First-principles data

Compound; Symmetry; System; Theory; Remark; Result
Cd₃B₂O₆; #58; 300 K; r2SCAN meta-GGA; -; "lattice thermal conductivity along the a axis within a single 100 nm grain 2.5 W/m·K; b-axis κph within one 100 nm crystallite 2.6 W/m·K; grain-interior phonon thermal conductivity parallel to c at 100 nm grain size 2.1 W/m·K"
La4RhTe2Se; P2/m; -; r2SCAN+rVV10; -; "elastic stiffness C44 44.8 GPa; elastic stiffness C55 26.4 GPa; elastic stiffness C66 28.9 GPa; elastic stiffness C15 0.6 GPa; elastic stiffness C25 9.7 GPa; elastic stiffness C35 3.3 GPa"
FeTc2O8; C2/m; -; r2SCAN+rVV10; -; calculated energy gap 0.00 eV
cubic NaCl (110) grown on rhombohedral RbLaO₂ (10-14); -; -; r2SCAN+rVV10; -; "work of separation 0.405 J/m²; smallest cross-interface atomic separation 2.39 Å; interfacial dipole shift 1.27 eV"
Ce2Ir5B2; R-3m; -; r2SCAN meta-GGA; -; DOS at the Fermi level (SOC included) 0.66 per eV per atom
zinc selenide ZnSe; -; +1% uniaxial strain parallel to [110]; PET-OMat-S (machine-learned potential); -; "E(ε) − E(0) 0.532 meV per atom; uniaxial normal stress (compression negative) 0.729 GPa"
RbCr(C₂O₄)₂·2H₂O; #12; -; r2SCAN+U; -; saturation magnetization 0.14 T
pyrochlore La₂Zr₂O₇ (110) grown on CdSb-type ZnAs (010); -; -; r2SCAN+rVV10; -; "work of separation 0.636 J/m²; smallest cross-interface atomic separation 1.92 Å; interfacial dipole shift -1.29 eV"
Ba-Ir-In compound BaIr₂In₃; #63; -; r2SCAN meta-GGA; -; "unscreened free-electron (Drude) plasma energy 3.07 eV; lowest principal unscreened plasma frequency 2.86 eV; energy of the lowest plasmon mode 11.67 eV; −Re(ε)/Im(ε) at a wavelength of 633 nm 0.16; solar absorptance αs (opaque) 45 %; visible light transmittance of a 10 nm film 42 %"
magnesium cobalt carbide Mg₂Co₆C; #225; -; r2SCAN meta-GGA; -; "unscreened free-electron (Drude) plasma energy 3.36 eV; energy of the lowest plasmon mode 16.09 eV; −Re(ε)/Im(ε) at a wavelength of 633 nm 0.13; solar absorptance αs (opaque) 40 %; visible light transmittance of a 10 nm film 23 %; average interband ε₂ between 800 and 2500 nm 44"
C₁₀H₁₄N₃NaO₅S; #2; -; r2SCAN+rVV10; -; "modulus of rigidity (G) 10.2 GPa; Young's modulus (Y) 26.5 GPa; lateral contraction ratio ν 0.30; mass density 1.64 g/cm3; bulk modulus of elasticity 18.8 GPa; universal anisotropy index (5G_V/GR + KV/KR − 6) 3.9"
BiAg₂AsS₄; #74; -; r2SCAN meta-GGA; -; splitting of the top two valence bands 0.27 eV
calcium bismuth palladium oxide Ca₂BiPdO₆; #14; -; r2SCAN meta-GGA; -; ρλ along the worst axis 42.4 ×10⁻¹⁶ Ω m²
I4/mmm MoSi2(001) on Ia-3 Mg3P2(100), fit 2; -; -; r2SCAN+rVV10; this method failed a lab check: work of separation; work of separation 1.80 J/m²
RuIrO5; Pmn21; -; r2SCAN+rVV10; -; formation energy -0.95 eV atom⁻¹
Mg2CdZn2Te5; I-4m2; electrons; r2SCAN with spin–orbit coupling; -; "maximum power factor divided by relaxation time at 300 K 2.4 ×10¹⁰ W/(m K² s); maximum power factor divided by relaxation time at 600 K 10 ×10¹⁰ W/(m K² s); maximum power factor divided by relaxation time at 900 K 23 ×10¹⁰ W/(m K² s)"
2H-MoS₂; #194; interstitial Fe; HSE06 hybrid DFT; -; "(2+/+) defect level above the top of the valence band 0.48 eV; (2+/+) defect level below the bottom of the conduction band 0.98 eV; (+/0) defect level above the top of the valence band 1.28 eV; (+/0) defect level below the bottom of the conduction band 0.18 eV"
thallium molybdenum chloride TlMoCl₆; #166; -; r2SCAN+U+rVV10; -; magnetic moment on the molybdenum atom 0.79 μ_B
nickel palladium selenide NiPd₂Se₆; #12; -; r2SCAN+rVV10; -; "electric field gradient Vzz at Ni -1.02 ×10²¹ V/m²; η of the EFG at Ni 0.50; Ni NQCC (absolute value) 3.99 MHz; highest Ni NQR frequency 2.08 MHz"
Ca4Se3S; P2/c; -; r2SCAN+rVV10; -; formation energy -2.37 eV atom⁻¹
Sr2Co4GaSi3; P4mm; -; r2SCAN meta-GGA; -; bulk modulus 79 GPa
W2OsB2; Pnnm; -; r2SCAN meta-GGA; metallic, and in good metals electrons carry most of the heat; "K/G 2.14; longitudinal speed of sound 5.86 km/s; shear sound velocity 3.14 km/s; mean sound velocity vm 3.51 km/s; characteristic Debye temperature Θ 467 K; minimum lattice contribution to the thermal conductivity 1.4 W/m·K"
monoclinic ZrO₂; -; Ga–C defect pair (Ga_Zr–C_O); HSE06 hybrid DFT; -; "(3+/2+) defect level above the top of the valence band 3.14 eV; (3+/2+) defect level below the bottom of the conduction band 2.07 eV; (2+/+) defect level above the top of the valence band 3.18 eV; (2+/+) defect level below the bottom of the conduction band 2.02 eV; (+/3-) defect level above the top of the valence band 3.45 eV; (+/3-) defect level below the bottom of the conduction band 1.76 eV"
Ag2Au4Ga3Al3O12; C2/m; -; HSE06 hybrid DFT; -; formation energy -1.60 eV atom⁻¹